rock-salt ITl by r²SCAN+rVV10 -> conventional cell volume (Z = 4) 338.3 Å³
AmBr₃ (No. 176) by LDA+U -> unit cell volume (8 atoms) 218.7 Å³
BiGeSbTe₄ (No. 119) by r²SCAN -> volume of the unit cell 460.6 Å³, number of formula units Z 2
HfMn2Pd9 (P4/mmm) by r²SCAN -> conventional cell volume (12 atoms) 182.2 Å³
CrMoO₁₂W₂ (No. 25) by MACE-MPA-0 (machine-learned potential) -> cell volume (Z = 1) 226.6 Å³
Co₂Cu₂NbTi (No. 164) by PBEsol -> volume of the unit cell 75.29 Å³, number of formula units Z 1
H₂SSr₂ (No. 139) by r²SCAN -> unit cell volume 190.0 Å³, number of atoms in the cell 10, volume per atom 19.00 Å³
C₄Mo₇Nb (No. 156) by SG4 -> unit cell volume 149.0 Å³, number of formula units Z 1, volume per atom 12.42 Å³
MgMnCo4Au2N2 (I4/mmm) by PBEsol -> volume of the unit cell (Z = 2) 227.1 Å³
C₂₄H₁₂B₂N₄S₄ (No. 2) by PBEsol+D3(BJ) -> unit cell volume 529.2 Å³, number of atoms in the cell 46, volume per atom 11.50 Å³
CsMgPbRb (No. 40) by r²SCAN -> unit cell volume 748.3 Å³, number of formula units Z 4
Ta3RuCd2 (P4/mmm) by vdW-DF -> unit cell volume (Z = 1) 112.2 Å³, volume per atom 18.70 Å³
Ni₁₀YZr (No. 47) by r²SCAN -> unit cell volume 154.3 Å³, number of formula units Z 1, volume per atom 12.86 Å³
AuS₃Sb (No. 15) by PET-MAD-S 1.6+D3(BJ) (machine-learned potential) -> volume of the conventional unit cell 449.6 Å³, number of formula units Z 4
CdLa₆SiZn₄ (No. 65) by r²SCAN -> volume of the unit cell (Z = 2) 646.9 Å³, volume per atom 26.96 Å³
α-Ta2C (P-3m1) by HSE06 -> unit cell volume (3 atoms) 41.19 Å³